First-principles data

Crystal, Space group, System, Theory, Remark, Result
MgGa2Te4, I-42m, at 600 K, r2SCAN+rVV10, -, median mean free path Λ of thermal energy carriers 27 nm; median group speed of heat-conducting phonon modes 1.7 km s⁻¹; median lifetime of heat-carrying phonons 15 ps
rhombohedral In3Al2P2Sb3, "R3m, No. 160", -, r²SCAN, -, ρ_calc 4.745 g/cm^3; mean distance to the closest neighbouring atom 2.607 angstrom; a 4.320 angstrom; cell length c 53.63 angstrom; average of the 4 shortest interatomic distances from the P site 2.545 angstrom
yttrium monosilicide/silicon(111), -, -, r2SCAN with HSE06 band edges, this method failed its lab check, Schottky barrier height for electrons 0.44 eV; Schottky barrier height for holes 0.68 eV
HfCoNiGa, F-43m, -, r²SCAN, -, distance between the nearest cobalt and gallium atoms 2.62 angstrom; distance between the nearest hafnium and cobalt atoms 2.62 angstrom; distance between the nearest hafnium and nickel atoms 2.62 angstrom
tetragonal AgZnAsO4, "I-4, No. 82", +1.5% biaxial strain in the (001) plane, HISS, -, calculated band gap Eg 3.77 eV
sulvanite-type Cu3VSe4, -, "point defect Se_i, in the growth that favours it most", r2SCAN with HSE06 band edges, -, charge-state +3 formation energy (EF at the VB maximum) 2.47 eV; charge-state +2 formation energy (EF at the VB maximum) 1.81 eV; charge-state +1 formation energy (EF at the VB maximum) 2.13 eV; charge-state 0 formation energy (EF at the VB maximum) 2.17 eV; charge-state -1 formation energy (EF at the VB maximum) 3.31 eV; charge-state -2 formation energy (EF at the VB maximum) 5.97 eV
orthorhombic MgFeGaO4, "Imma, No. 74", at 300 K, r2SCAN+U, -, percentage ratio of third-order to harmonic forces under classical thermal sampling 15; percentage share of four-phonon interactions in the scattering of heat-conducting phonons 3; tunnelling contribution as a percentage of thermal conductivity 2
BaLaPd2In4, Amm2, -, r²SCAN, -, "resistivity × MFP, worst axis 24.4 ×10⁻¹⁶ Ω m²"